First-principles data

DFT-r2SCAN gives ZrNb3B4 (space group Pmm2) an ε1 at 633 nm of 3.2 and an imaginary permittivity ε″ at 633 nm of 19.
r²SCAN+rVV10 gives AuCaScTe3 (space group Cmcm) an electric field gradient (EFG) Vzz at calcium nuclei of -0.80 ×10²¹ V/m², an EFG asymmetry parameter η at the Ca site of 0.47, a Ca quadrupolar coupling constant CQ (absolute value) of 0.793 MHz, a highest pure quadrupole resonance frequency of calcium of 0.166 MHz, an electric field gradient (EFG) Vzz at scandium nuclei of 2.09 ×10²¹ V/m² and an EFG asymmetry parameter η at the Sc site of 0.57.
DFT-r2SCAN predicts that CaPt2Si2 (space group I4/mmm) has an electric field gradient (EFG) Vzz at calcium nuclei of 2.12 ×10²¹ V/m², an EFG asymmetry parameter η at the Ca site of 0.00, a Ca quadrupolar coupling constant CQ (absolute value) of 2.09 MHz, a highest pure quadrupole resonance frequency of calcium of 0.448 MHz, an electric field gradient (EFG) Vzz at silicon nuclei of -1.72 ×10²¹ V/m² and an EFG asymmetry parameter η at the Si site of 0.00.
EAM (force field) predicts that Pt5Cu (space group P-6m2) has an arithmetic mean of the Voigt and Reuss shear moduli of 55.26 GPa, a Hill-averaged Young's modulus of 153.4 GPa, an elastic stiffness c11 of 360.0 GPa, an elastic stiffness c12 of 231.1 GPa, an elastic stiffness c13 of 167.4 GPa and an elastic stiffness c33 of 264.2 GPa.
DFT-r2SCAN gives Hf2PdPtSn2 (space group Pm) an electron effective mass m* of 0.69 mₑ.
DFT-r2SCAN gives AuNbPt (space group Cmcm) a calculated Eg^SOC of 0.00 eV.
r²SCAN+U gives CrFe3O8Zn2 (space group R-3m) (300 K) a phonon thermal conductivity of 22 W/(m K), an isotope-pure lattice thermal conductivity (LTC) of 22 W/(m K), a lattice thermal conductivity at a grain size of 100 nm of 9.0 W/(m K), a lattice thermal diffusivity αL of 7.4 mm²/s, a heat capacity at constant volume (Cv) of 2.98 MJ/(m³ K) and an anharmonic phonon line width in % of frequency (heat-capacity-weighted average) of 1.4.
CCSD(T) embedded in RPA+ gives N(i) diffusion in La2O3 (hexagonal, +3 charge state) (remark: this method missed its lab check) a hopping barrier within the (0 0 1) plane of 0.46 eV.